Computed values

When MgAl2O4 (space group P3m1) is calculated with DFT-r2SCAN, the electron density of states mass is 0.42 m_e, the effective density of conduction states at 300 K is 6.7e+18 per cm³, the distance to the next conduction band is 1.02 eV, the hole mass is 7.1 m_e, the hole density of states mass is 14 m_e and the effective density of valence states at 300 K is 1.3e+21 per cm³.

We ran DFT-r2SCAN on rhombohedral Fe6CoPd12 intermetallic (space group No. 148) and found that its field gradient Vzz (Fe) is -1.73 ×10²¹ V/m², its field gradient's asymmetry (Fe) is 0.86, its field gradient Vzz (Co) is 0.44 ×10²¹ V/m², its field gradient's asymmetry (Co) is 0.00, its quadrupole coupling size (Co) is 4.47 MHz and its highest NQR line (Co) is 0.957 MHz.

We ran DFT-PBEsol on trigonal molybdenum aluminum silicide (MoAlSi) (space group No. 151) and found that its formation energy is -0.45 eV per atom.

When the (001) face of monoclinic CrFe2Pd8 intermetallic (space group No. 12) (film 11.6 angstroms in thickness) is calculated with rMS-RPBEl (remark: not the ground state), the net magnetic moment is 1.09 μB per atom.

We ran DFT-HSE06 on a missing gallium atom in luzonite-type Ga3InN4 (remark: further charges may be stable) and found that its transition level above valence band (+3/+1) is 0.61 eV and its transition level below conduction band (+3/+1) is 1.53 eV.

When monoclinic sodium magnesium hafnium oxide (Na2MgHfO4) (space group No. 10) is calculated with DFT-HSE06, the calculated least direct gap is 5.70 eV, the calculated band gap with spin-orbit coupling is 5.69 eV and the calculated least direct gap with spin-orbit coupling is 5.69 eV.

When monoclinic Ag2PO3F (space group No. 15) is calculated with DFT-HSE06, the calculated band gap is 2.67 eV.

We ran DFT-r2SCAN on tetragonal Ti2Ni2Au intermetallic (space group No. 127) (remark: doubtful: it includes the strain energy of another functional's geometry) and found that its formation energy is -0.48 eV per atom.

We ran DFT-r2SCAN on rhombohedral Y6SeO12 (space group No. 148) and found that its static dielectric constant is 15.2.

When tetragonal CaPb2NSb (space group No. 123) is calculated with DFT-r2SCAN, the lattice constant a is 5.098 Å, the lattice constant c is 4.773 Å, the density is 7.901 g/cm³ and the mean distance to the nearest neighbour is 2.673 Å.

We ran r2SCAN+rVV10 on BiSn2Cl7 (space group C2/c) and found that its electrons per atom (filled shells, Bi 6s) is 2.0, its band centre from the valence band top (filled shells, Bi 6s) is -9.60 eV, its electrons per atom (filled shells, Bi 6p) is 1.8, its electrons per atom (filled shells, Sn 5s) is 1.9, its band centre from the valence band top (filled shells, Sn 5s) is -4.09 eV and its electrons per atom (filled shells, Sn 5p) is 1.4.

We ran DFT-r2SCAN on orthorhombic YSc3Ir2 intermetallic (space group No. 26) and found that its nearest neighbours (Sc–Ir) is 2.64 Å and its nearest neighbours (Y–Ir) is 2.88 Å.

When tetragonal ScHfZnIn intermetallic (space group No. 99) is calculated with DFT-r2SCAN, the site moments (Sc) is 0.22 μB and the site moments (Hf) is -0.04 μB.

We ran PET-OMat-S (machine-learned potential) on tetragonal TaPt4Al5 intermetallic (space group No. 123) and found that its elastic constant C44 is 79.15 GPa and its Poisson's ratio (Hill average) is 0.403.

When orthorhombic Al5Sb3Te3 (space group No. 25) (under biaxial strain of +1% in the (001) plane) is calculated with DFT-PBEsol, the volume is 30.6 Å³ per atom.

When tetragonal magnesium arsenide (MgAs2) (space group No. 98) is calculated with SCAN, the volume is 24.1 Å³ per atom.

When Ba6AuZn2N (space group P21/c) is calculated with DFT-r2SCAN, the states at the Fermi level is 0.56 per eV per atom.

We ran DFT-r2SCAN on tetragonal Ti4GaAl intermetallic (space group No. 123) and found that its mean Bader charge (Ga) is -1.26 e and its mean Bader charge (Al) is -1.03 e.

When monoclinic YTeO4F (space group No. 12) is calculated with DFT-r2SCAN (remark: without LO-TO splitting), the highest zone-center phonon frequency is 873 cm⁻¹.

When orthorhombic lanthanum sulfide (La7S) (space group No. 63) is calculated with DFT-r2SCAN, the mean Bader basin volume (La) is 36.1 Å³ and the mean Bader basin volume (S) is 26.4 Å³.

We ran DFT-HSE06 on CaMgS2 (space group R-3m) and found that its calculated band gap is 3.79 eV.

When orthorhombic cesium beryllium vanadium selenide (CsBeVSe3) (space group No. 63) is calculated with r2SCAN+rVV10 shifted to the HSE06 gap, the refractive index at long wavelengths is 2.62, the electronic permittivity is 6.85, the refractive index at 589 nm is 2.38, the birefringence at long wavelengths is 0.619, the birefringence at 589 nm is 0.676 and the onset of direct absorption at 1 per μm is 1.35 eV.

We ran DFT-r2SCAN on tetragonal Sc5Ag4Sn intermetallic (space group No. 123) and found that its bulk modulus is 85 GPa.

We ran r2SCAN+U on hexagonal cesium uranium fluoride (Cs3UF8) (space group No. 186) and found that its other spins edge below the valence band top is 0.29 eV and its other spins edge above the conduction band bottom is 0.29 eV.

When BaCa(BO3)F (space group Cm) is calculated with DFT-r2SCAN, the elastic constant (C44) is 25.2 GPa, the elastic constant (C55) is 32.5 GPa, the elastic constant (C66) is 6.4 GPa, the elastic constant (C15) is -1.7 GPa, the elastic constant (C25) is -1.4 GPa and the elastic constant (C35) is 0.4 GPa.

We ran r2SCAN shifted to the HSE06 gap+SOC on monoclinic cesium potassium sodium iodide (CsKNa2I4) (space group No. 10) and found that its refractive index at 589 nm (along b) is 1.82, its refractive index at 589 nm (at 4° from a) is 1.83 and its refractive index at 589 nm (nearly perpendicular to the ab plane) is 1.84.

When BiNiNpO6 (space group P-31c) is calculated with DFT-HSE06, the sizes of the largest moments within atomic spheres (Ni) is 1.69 μB.

When rhombohedral barium nickel oxide (Ba3NiO4) (space group No. 167) is calculated with vdW-DF, the net magnetic moment is 0.25 μB per atom.

When Ru4Cu (space group Immm) is calculated with PET-OMat-S (machine-learned potential), the shear modulus (Hill average) is 124.5 GPa, the Young's modulus (Hill average) is 321.0 GPa, the Poisson's ratio (Hill average) is 0.289, the longitudinal speed of sound in a polycrystal is 6.041 km/s, the transverse speed of sound in a polycrystal is 3.289 km/s and the elastic Debye temperature is 458.7 K.

We ran r2SCAN+rVV10 on triclinic C8H12O5 (space group No. 2) and found that its nearest neighbours (H–O) is 1.01 Å, its nearest neighbours (C–H) is 1.08 Å, its nearest neighbours (C–O) is 1.24 Å and its nearest neighbours (C–C) is 1.33 Å.

When cubic Ni2ZnAl intermetallic (space group No. 225) is calculated with DFT-r2SCAN, the density is 7.47 g/cm³, the energy above competing phases is 7 meV/atom, the cohesive energy is 4.05 eV/atom and the states at Fermi level is 0.50 per eV per atom.

When monoclinic CuAu intermetallic (space group No. 12) is calculated with DFT-r2SCAN, the plasma frequency is 7.72 eV, the rms Fermi velocity is 11.4 ×10⁵ m/s, the resistivity times mean free path is 9.69 ×10⁻¹⁶ Ω m², the lowest plasma frequency is 6.89 eV, the highest plasma frequency is 8.31 eV and the resistivity times mean free path along best axis is 8.52 ×10⁻¹⁶ Ω m².